Simulation summary

r2SCAN+rVV10 predicts that CuZn(110) on CdF2(111) (fluorite structure) (remark: this method failed a lab check: a work of adhesion's change between two substrates) has a work of separation of 0.72 J/m², a work of adhesion (at most twice the metal's surface energy) of 0.72 J/m² and a contact angle of 124 degrees. r2SCAN+rVV10 predicts that the HfRu(100)/HgIn(11-20) interface has a work of separation of 3.26 J/m², a shortest distance across of 2.78 Å and a contact potential of -0.07 eV. r2SCAN+rVV10 predicts that the TiRe(100)/FeNi3(100) interface has a work of separation of 5.05 J/m², a shortest distance across of 2.34 Å and a contact potential of -0.0752 eV. r2SCAN+rVV10 gives the NdHg(100)/CaO2(001) interface (remark: this method failed a lab check: work of separation) a work of separation of 9.45 J/m².